Calculated properties

With HSE06, we obtain for Mg2Ge3O8 [C2/m] a magnetic moment per formula unit of 0.00 μB.

Calculations on Sn₃Mn₂O₈ [P6₃mc, hexagonal] with r2SCAN+U yield a magnetic moment per formula unit of 0.00 μB.

With r2SCAN, we obtain for Zr5Ga3H [P63/mcm] a magnetic moment per formula unit of 0.00 μB.

Calculations on TaLaBa₂O₆ [P2₁/c, monoclinic] with r2SCAN yield a magnetic moment per formula unit of 0.00 μB.

With r2SCAN, we obtain for Co₄Mn₂Sc₃Sb₅ [P4̄, tetragonal] a magnetic moment per formula unit of 4.86 μB.

Calculations on Mn₂BiF₉ [P3̄m1, trigonal] with PBEsol (remark: another spin order may be lower) yield a magnetic moment per formula unit of 8.00 μB.

Calculations on Pd₂PrSb₂ [I4/mmm, tetragonal] with r2SCAN (remark: another spin order may be lower) yield a magnetic moment per formula unit of 2.37 μB.

Calculations on CuF3 [R-3c] with r2SCAN+rVV10 yield a magnetic moment per formula unit of 0.00 μB.